Computed values

| Formula | Space group | Theory | Net moment [μB per formula unit] |
|---|---|---|---|
| chromium selenide (Cr₅Se₈) | #12 | r²SCAN | 14.00 |